Simulation summary

| Crystal | Space group | Functional | Remark | Result |
|---|---|---|---|---|
| NbRuNiAl | I-4m2 | r2SCAN meta-GGA | - | cell volume V 112.0 Å³; number of atoms in the cell 8 |
| L12 Fe3Ge | - | DFT (PBEsol) | - | cell volume V 46.00 Å³; number of atoms in the cell 4; volume per atom 11.50 Å³ |
| NiLaO6Br | P312 | mBEEF | not the ground state | cell volume V (Z = 1) 114.2 Å³; volume per atom 12.69 Å³ |
| LuAlO3 | P21/m | r2SCAN meta-GGA | - | cell volume V (10 atoms) 110.6 Å³ |
| PdCs2Br2Cl3 | I4/mmm | HSE06 hybrid DFT | - | cell volume V (32 atoms) 1171 Å³; volume per atom 36.60 Å³ |
| TlAgI2 | I4/mcm | r2SCAN+rVV10 | - | cell volume V (16 atoms) 526.7 Å³ |
| TaNbP2 | Imm2 | PET-OMat-S (machine-learned potential) | - | cell volume V 128.6 Å³; number of atoms in the cell 8 |
| AlInCu6 | Pmm2 | r2SCAN meta-GGA | - | cell volume V 103.6 Å³; number of formula units Z 1 |
| GaCr3C2 | P63/mmc | HSE06 hybrid DFT | doubtful | cell volume V (Z = 2) 135.9 Å³ |
| Ta3TeS | Cmcm | rev-vdW-DF2 | - | cell volume V (20 atoms) 419.0 Å³ |
| CrCs2Cl6 | I4/mmm | r2SCAN+U+rVV10 | - | cell volume V (18 atoms) 513.4 Å³ |
| NiPdGe | P4/nmm | SevenNet-l3i5 (machine-learned potential) | - | cell volume V (Z = 2) 83.38 Å³ |